Task: estimate the r²SCAN result for AgBi₂S₃Cl (space group P2₁/m).
Answer: ratio of bulk to shear moduli (K/G) 2.80, longitudinal wave velocity 3.39 km/s, S-wave velocity VS 1.67 km/s, average acoustic velocity 1.87 km/s, θD 194 K and minimum lattice thermal conductivity 0.45 W m-1 K-1

Task: estimate the r²SCAN result for CaRu₄P₁₂ skutterudite (remark: metallic, and in good metals electrons carry most of the heat).
Answer: ratio of bulk to shear moduli (K/G) 1.74, longitudinal wave velocity 7.58 km/s, S-wave velocity VS 4.33 km/s, average acoustic velocity 4.81 km/s, θD 575 K and minimum lattice thermal conductivity 1.5 W m-1 K-1

Task: estimate the r²SCAN result for LiO2 (space group P21/c).
Answer: ratio of bulk to shear moduli (K/G) 2.08, longitudinal wave velocity 5.36 km/s, S-wave velocity VS 2.90 km/s, average acoustic velocity 3.24 km/s, θD 441 K and minimum lattice thermal conductivity 1.3 W m-1 K-1

Q: What does r²SCAN give for Sc7Ir2Se2 (space group Imm2) (remark: metallic, and in good metals electrons carry most of the heat)?
A: The ratio of bulk to shear moduli (K/G) is 2.28, the longitudinal wave velocity is 4.81 km/s, the S-wave velocity VS is 2.53 km/s, the average acoustic velocity is 2.83 km/s, the θD is 309 K and the minimum lattice thermal conductivity is 0.74 W m-1 K-1.